DFT results

* tetragonal Au₃Rb₅Cs₂O₂ [I4/mmm, tetragonal]: r2SCAN shifted to the HSE06 gap calculated absorption onset relative to the band gap 0.08 eV, direct absorption edge (α = 10 μm⁻¹) 3.89 eV, direct contribution to the absorption coefficient at 589 nm 6.2 per μm, ideal solar cell efficiency η (thickness L = 0.5 μm, direct absorption) 29.0 %
* tetragonal Ga₂AuY₅ [I4/mcm, tetragonal]: DFT-r2SCAN reflectance at a wavelength of 450 nm 37 %, reflectance at a wavelength of 550 nm 54 %, reflectance at a wavelength of 633 nm 62 %, reflectance at a wavelength of 650 nm 62 %
* tetragonal PbBa₄S₅ [I4, tetragonal]: r2SCAN+rVV10 electron band mass 0.49 m₀
* orthorhombic Mg₅Ca₆Sr [Cmmm, orthorhombic]: DFT-r2SCAN C44 24.6 GPa, C55 23.7 GPa, C66 7.0 GPa
* cubic AgCu₄Y [F-43m, cubic]: DFT-r2SCAN color coordinate L* 82, redness (a*) -4, color parameter b* 7, C* value in CIELAB color space 8
* tetragonal In₃Ca [I4/mmm, tetragonal]: DFT-r2SCAN reflectance at a wavelength of 450 nm 73 %, reflectance at a wavelength of 550 nm 77 %, reflectance at a wavelength of 633 nm 79 %, reflectance at a wavelength of 650 nm 80 %
* cubic Ni₂MgSc [Fm-3m, cubic]: DFT-r2SCAN optical dielectric constant (real part, 633 nm) -3.8, imaginary dielectric function ε2(633 nm) 8.3
* Zn3(AsO4)2·4H2O [P-1]: DFT-r2SCAN shear modulus μ 25.2 GPa, Young modulus 65.2 GPa, Poisson ratio 0.30, calculated density 3.73 g/cc, modulus of hydrostatic compression 48.5 GPa, Ranganathan–Ostoja-Starzewski anisotropy index 0.96
* tetragonal Ag₂NaAsO₄(100) slab [I-42m, tetragonal], 7.4 Å thick: DFT-HSE06 surface ionization energy 6.73 eV
* trigonal ZrCr₄Se₈ [P-3m1, trigonal]: DFT-r2SCAN net magnetic moment μ 0.89 μB/atom
* CaAl2Si2-type Cd₂BaAs₂ [P-3m1, trigonal], As vacancy (V_{As}): DFT-HSE06 (remark: further charges may be stable) charge-state transition level (+1/0) referenced to the VBM 0.98 eV, charge-state transition level (+1/0) under the CBM 0.00 eV
* tetragonal MgSc₃ [P4/mmm, tetragonal]: DFT-r2SCAN color coordinate L* 78, redness (a*) 1, color parameter b* 5, C* value in CIELAB color space 5